Simulation summary

* BaCu(PO4)F (#19): r2SCAN magnetisation μ0M 0.11 T
* Na4Ni3MnO8 (#12): r2SCAN+U magnetisation μ0M 0.22 T
* CuRhF6 (#148): r2SCAN magnetisation μ0M 0.25 T
* Ca3AcTi4O12 (#6): r2SCAN+U magnetisation μ0M 0.050 T, spin polarization ratio at the Fermi level 97 %
* TaCrNi14 (P4/mmm): r2SCAN magnetisation μ0M 0.38 T, spin polarization ratio at the Fermi level -70 %
* KGdAu2Sb2 (#164): r2SCAN+rVV10 magnetisation μ0M 0.50 T, spin polarization ratio at the Fermi level 48 %
* Rb2SrUSe4 (#10): r2SCAN+rVV10 magnetisation μ0M 0.089 T
* ScZr3Zn8 (#156): r2SCAN magnetisation μ0M 0.27 T, spin polarization ratio at the Fermi level 2 %
* Cr2Ni5Ru (#71): r2SCAN magnetisation μ0M 0.61 T, spin polarization ratio at the Fermi level -14 %
* NaLi2NpCl6 (R3): r2SCAN magnetisation μ0M 0.20 T
* Fe2Rh3Pd3 (#47): r2SCAN magnetisation μ0M 1.01 T, spin polarization ratio at the Fermi level 19 %
* SrMnWO6 (F-43m): r2SCAN+U magnetisation μ0M 0.00 T
* MnP2O7 (P63/m): r2SCAN+U magnetisation μ0M 0.29 T
* Sr4RhH7 (C2/m): r2SCAN magnetisation μ0M 0.045 T, spin polarization ratio at the Fermi level 18 %
* Ag5MnCl8 (#82): r2SCAN+U+rVV10 magnetisation μ0M 0.19 T, spin polarization ratio at the Fermi level 5 %
* Ba6Ni5O15 (#155): r2SCAN+U magnetisation μ0M 0.064 T
* Mn2(PO4)(P2O7) (P-1): r2SCAN+U magnetisation μ0M 0.43 T
* Mn3CoRu2As3 (#38): r2SCAN magnetisation μ0M 1.05 T, spin polarization ratio at the Fermi level -41 %
* CaCu3Mn3RuO12 (R-3): r2SCAN+U magnetisation μ0M 0.58 T, spin polarization ratio at the Fermi level -14 %
* CaNiAs (#194): r2SCAN magnetisation μ0M 0.043 T, spin polarization ratio at the Fermi level -31 %
* CaLa2Zn (#99): r2SCAN magnetisation μ0M 0.064 T, spin polarization ratio at the Fermi level -21 %
* Ba4PtAg (#15): r2SCAN+rVV10 magnetisation μ0M 0.017 T, spin polarization ratio at the Fermi level 5 %
* FeNi12As3 (P4/mmm): r2SCAN magnetisation μ0M 0.59 T, spin polarization ratio at the Fermi level -35 %
* trititanium aluminide (#223): r2SCAN magnetisation μ0M 0.12 T, spin polarization ratio at the Fermi level 23 %